Computed values

* Rh2O3(II)-type In2O3: r²SCAN longest O–neighbour distance in the first coordination sphere 2.303 angstrom